Calculated properties

KInO₂ (potassium indium oxide) in P6₃/mmc, #194 by PBEsol => CBM effective mass 0.30 m_e
Na₃TlAs₂ (sodium thallium arsenide) in Ibam, #72 by r2SCAN+rVV10 => CBM effective mass 0.23 m_e
Zn₃InBiSe₆ (zinc indium bismuth selenide) in R3, #146, same cell size and shape as Zn₃TlInSe₆ by r2SCAN => CBM effective mass 0.23 m_e
AuAlTe2 in I-42d by r2SCAN => CBM effective mass 0.07 m_e
CsK₄CuO₂Se in P4/mmm, #123 by r2SCAN => CBM effective mass 0.77 m_e
LaCu₂InO₄ (lanthanum copper indium oxide) in P3̄m1, #164 by r2SCAN => CBM effective mass 0.52 m_e
Li₂Ta₂SeS₃ in P3m1, #156 by HSE06 => CBM effective mass 0.44 m_e
Mg₃V₂O₈ (magnesium vanadium oxide) in R3̄m, #166 by r2SCAN => CBM effective mass 7.90 m_e
C16H11BrO in P21/c, at 1 GPa by r2SCAN+D3(BJ) (remark: doubtful) => CBM effective mass 7.64 m_e
baddeleyite-type HfO₂, shear strain of +4.5% between the [010] and [001] directions by HSE06 => CBM effective mass 1.40 m_e
MgTiO₃ (magnesium titanium oxide) in P1̄, #2 by r2SCAN => CBM effective mass 3.80 m_e
Li₂ZnGeS₂Se₂ in C2, #5 by MS-PBEl => CBM effective mass 0.26 m_e
AgIn₄AlSe₈ (silver indium aluminum selenide) in P4̄2m, #111 by r2SCAN+rVV10 => CBM effective mass 0.17 m_e
Sn₃Ge₃Se₂Te₄ in Cm, #8 by rev-vdW-DF2 (remark: doubtful: the gap is so narrow that the bands may be inverted) => CBM effective mass 0.22 m_e
BaMgH₄ (barium magnesium hydride) in Cmcm, #63 by r2SCAN => CBM effective mass 0.79 m_e
LiICl2 in P63/mmc by N12-SX => CBM effective mass 0.56 m_e
RbPbPmCl₆ (rubidium lead promethium chloride) in P3̄1c, #163 by r2SCAN+rVV10 => CBM effective mass 8.10 m_e
CaCu₂S₂ (calcium copper sulfide) in P3̄m1, #164 by r2SCAN => CBM effective mass 0.24 m_e
K2CuIBr6 in I4/mmm by r2SCAN+rVV10 => CBM effective mass 0.27 m_e
Mg₂Pb₃S₃Se₂ in R3̄m, #166 by SOGGA => CBM effective mass 0.26 m_e
NaCmPo₂ in R3̄m, #166 by r2SCAN+rVV10 => CBM effective mass 0.59 m_e
MgGeSbAs in I2₁2₁2₁, #24, superlattice period 3 + 3 by r2SCAN => CBM effective mass 0.09 m_e
CsMg4P2As in P4/mmm by PBEsol => CBM effective mass 0.34 m_e
C18H16Cl2 in P-1 by r2SCAN+rVV10 => CBM effective mass 4.20 m_e
CsSrAlI₆ (cesium strontium aluminum iodide) in P312, #149 by r2SCAN => CBM effective mass 0.76 m_e
YAuSSe in Cmm2, #35 by r2SCAN => CBM effective mass 0.24 m_e
Ag₃NbF₈ (silver niobium fluoride) in C222, #21 by r2SCAN+rVV10 => CBM effective mass 13.00 m_e
Ra₃USe₇ (radium uranium selenide) in Imm2, #44 by r2SCAN+rVV10 => CBM effective mass 0.48 m_e
KTl₂AgF₈ (potassium thallium silver fluoride) in Pmmm, #47 by r2SCAN => CBM effective mass 0.51 m_e
ZnPuO₄ (zinc plutonium oxide) in Pnc2, #30 by r2SCAN => CBM effective mass 4.30 m_e
Sr2CaAsCl3 in P4/mmm by r2SCAN+rVV10 => CBM effective mass 0.53 m_e
Sr6Ga2RuO12 in C2/m by r2SCAN => CBM effective mass 6.80 m_e